Ni3AuN (Pmmm) / r2SCAN meta-GGA / Fermi-level density of states 0.58 per eV per atom
Zr4W2Al3C3 (C2/c) / r2SCAN meta-GGA / Fermi-level density of states 0.32 per eV per atom